Calculations on cubic AlAs(110) on top of tetragonal ZnSiAs2(110), lattice match 3 with r2SCAN+rVV10 with dielectric-dependent hybrid r2SCAN band edges (remark: this method missed its lab check) yield a valence band offset (AlAs relative to ZnSiAs2) of -0.41 eV and a conduction band offset (AlAs relative to ZnSiAs2) of 0.05 eV. Calculations on HgZn3Se2S2 in No. 42 with HSE yield a calculated lowest direct bandgap of 1.80 eV, a theoretical density of 5.61 g cm⁻³ and a decomposition energy (negative if stable) of 38 meV per atom. Calculations on Mg4Au in I4/m with r²SCAN yield a nearest-neighbour bond length d(Mg–Au) of 2.80 Å. Calculations on PbS in No. 186 with LDA yield a calculated minimum direct band gap of 0.185 eV. Experiment gives PbS (rocksalt, Fm-3m) a smallest direct gap of 0.41 eV (300 K). Calculations on Ca3Mg5F16 in No. 15 with r2SCAN+rVV10 yield a theoretical density of 3.24 g cm⁻³, a decomposition energy (negative if stable) of 18 meV per atom and a cohesive energy of the solid of 5.26 eV atom⁻¹. With r²SCAN, we obtain for FeCoAlSi in F-43m an average net Bader charge per Fe atom of -1.05 e, an average net Bader charge per Co atom of -1.22 e, an average net Bader charge per Al atom of 2.23 e and an average net Bader charge per Si atom of 0.04 e. With GGA-PBEsol, we obtain for TiTa4Mo5 in No. 123 a density of states within about 0.2 eV of the Fermi energy of 0.862 states/eV per atom. Calculations on a neutral vacant Sr site (Va_Sr) (14-fold site) in Sr5Ge2Sb in No. 69 (32-site supercell) with r²SCAN yield an average outward displacement of the defect's nearest neighbors of -0.086 Å and a maximum host-atom displacement of 0.286 Å.